We ran r²SCAN+rVV10 with HSE06 band edges on P-3m1 BaMg2P2(0001) on Fm-3m CeO2(111) and found that its valence offset (film less substrate) is 2.44 eV and its conduction offset (film less substrate) is 0.72 eV. When ZnGa2O4(100) [Fd-3m] on ZnAl2O4(100) [Fd-3m], fit 2 is calculated with r²SCAN+rVV10 with HSE06 band edges, the valence offset (film less substrate) is -0.227 eV and the conduction offset (film less substrate) is -1.85 eV. We ran r²SCAN+rVV10 with HSE06 band edges on I4/mmm KrF2(112) on P63/mmc MoSe2(0001) and found that its valence offset (film less substrate) is -4.16 eV and its conduction offset (film less substrate) is -0.922 eV. We ran r²SCAN+rVV10 with HSE06 band edges on Pr2O3(0001) [P-3m1] on Sc2Si2O7(010) [C2/m] (remark: 4f levels left out) and found that its valence offset (film less substrate) is 0.76 eV and its conduction offset (film less substrate) is -0.43 eV. We ran r²SCAN+rVV10 with HSE06 band edges on InSb(110) [F-43m] on Bi2In4S9(001) [P21/m] and found that its valence offset (film less substrate) is 1.37 eV. We ran r²SCAN+rVV10 with HSE06 band edges on CuBr(110) [F-43m] on Sc2Se3(001) [Fddd] and found that its valence offset (film less substrate) is -0.282 eV and its conduction offset (film less substrate) is 0.656 eV. We ran r²SCAN+rVV10 with HSE06 band edges on BaO(100) [Fm-3m] on InGa3N4(010) [Cm] [wurtzite (11-20)] and found that its valence offset (film less substrate) is -1.71 eV and its conduction offset (film less substrate) is -0.672 eV. When R-3c GaBO3(10-14) on I4/mmm Sr4P2O(001) is calculated with r²SCAN+rVV10 with HSE06 band edges, the valence offset (film less substrate) is -5.09 eV and the conduction offset (film less substrate) is -0.690 eV. We ran r²SCAN+rVV10 with HSE06 band edges on Fm-3m CaF2(111) on F-43m BAs(110) and found that its valence offset (film less substrate) is -5.67 eV and its conduction offset (film less substrate) is 2.07 eV. We ran r²SCAN+rVV10 with HSE06 band edges on KAuO2(001) [Pmmm] on MoS2(0001) [P63/mmc] and found that its valence offset (film less substrate) is 0.271 eV and its conduction offset (film less substrate) is 1.72 eV. When Ta3I7(110) [Cmce] on As2Te3(100) [C2/m] is calculated with r²SCAN+rVV10 with HSE06 band edges, the valence offset (film less substrate) is -0.41 eV and the conduction offset (film less substrate) is 0.17 eV. We ran r²SCAN+rVV10 with HSE06 band edges on Fm-3m CaO(100) on P21/c HfO2(10-1), fit 2 and found that its valence offset (film less substrate) is 0.311 eV and its conduction offset (film less substrate) is -0.0417 eV. When Pbcn CaB2O4(101) on Pna21 ZnCl2(010) is calculated with r²SCAN+rVV10 with HSE06 band edges, the valence offset (film less substrate) is -0.255 eV and the conduction offset (film less substrate) is 1.40 eV. When BaB2Se6(001) [Cmce] on ZnSe(110) [F-43m] is calculated with r²SCAN+rVV10 with HSE06 band edges, the valence offset (film less substrate) is 0.154 eV and the conduction offset (film less substrate) is 0.402 eV. We ran r²SCAN+rVV10 with HSE06 band edges on ScAlN2(100) [Pmc21] [wurtzite (11-20)] on InSb(110) [F-43m] and found that its valence offset (film less substrate) is -1.63 eV and its conduction offset (film less substrate) is 2.49 eV. When CdSnP2(100) [I-42d] on CdS(100) [F-43m], fit 2 is calculated with r²SCAN+rVV10 with dielectric-dependent hybrid r²SCAN band edges (remark: not checked against measurements), the valence offset (film less substrate) is 1.58 eV and the conduction offset (film less substrate) is 0.26 eV. We ran r²SCAN+rVV10 with HSE06 band edges on LaSF(001) [P4/nmm] on CaUO4(01-12) [R-3m] and found that its valence offset (film less substrate) is 1.43 eV and its conduction offset (film less substrate) is 0.19 eV. When MoSe2(0001) [P63/mmc] on RbTmS2(10-14) [R-3m] is calculated with r²SCAN+rVV10 with HSE06 band edges (remark: 4f levels left out), the valence offset (film less substrate) is 0.0602 eV and the conduction offset (film less substrate) is -1.72 eV. When Fd-3m Ge(110) on F-43m AlAs(110) is calculated with HSE06, the valence offset (film less substrate) is 1.20 eV. In experiments on the interface of Ge with AlAs, the valence band offset is 0.9 eV (in size, crystalline Ge on AlAs, photoemission). When ZnS(111)A [F-43m] on YOF(0001) [R-3m] is calculated with r²SCAN+rVV10 with HSE06 band edges, the valence offset (film less substrate) is 2.12 eV and the conduction offset (film less substrate) is -1.13 eV. When AlF3(01-12) [R-3c] on SiO2(001) [P41212] is calculated with r²SCAN+rVV10 with HSE06 band edges, the valence offset (film less substrate) is -1.87 eV and the conduction offset (film less substrate) is 1.32 eV. We ran r²SCAN+rVV10 with HSE06 band edges on CdSnAs2(110) [I-42d] on BaSnO3(100) [Pm-3m], fit 4 and found that its valence offset (film less substrate) is 2.45 eV. We ran r²SCAN+rVV10 with HSE06 band edges on CaS(100) [Fm-3m] on BaTe(100) [Fm-3m] and found that its valence offset (film less substrate) is -0.844 eV and its conduction offset (film less substrate) is 0.508 eV. We ran r²SCAN+rVV10 with HSE06 band edges on Te(10-10) [P3121] on CdSnAs2(110) [I-42d] and found that its valence offset (film less substrate) is 0.11 eV and its conduction offset (film less substrate) is 0.33 eV.